Simulation summary

crystal  space group  method  mean distance from the Zr site to its 16 nearest neighbours [Å]
Zr2Nb2Cr6CoNi  P2/m  r²SCAN  2.934